According to r²SCAN + spin-orbit coupling, electrons in rhombohedral Ge$_{4}$As$_{2}$Te$_{7}$ (space group No. 166) (remark: The undoped crystal's own electrons and holes change the coefficient by 10 μV/K or more up to 10¹⁹ per cm³ at 300 K, up to 10²⁰ at 600 K and up to 10²⁰ at 900 K, and the second set's often at heavier doping and lower temperature too. Those values, of which some even have their sign reversed, hang on the gap, and on giving electrons and holes the same relaxation time. r2SCAN can close a real gap) has a S (900 K, doping 1e+20 cm⁻³) of -102 μV K⁻¹.